Computed values

WC predicts that bcc Sr has a conventional cell volume of 98.37 Å³ and a number of atoms in the cell of 2.
optB86b-vdW predicts that hexagonal MoTe₂ has a conventional cell volume (6 atoms) of 152.0 Å³ and a volume per atom of 25.33 Å³.